Calculated properties

[the study of adsorption in HSE06+D4 (starting from r2SCAN+rVV10's structures)] Bi4Se3S3 (space group Pmc21), (010)-oriented surface (remark: at this coverage): E_ads(H) from HSE06+D4 = 0.64 eV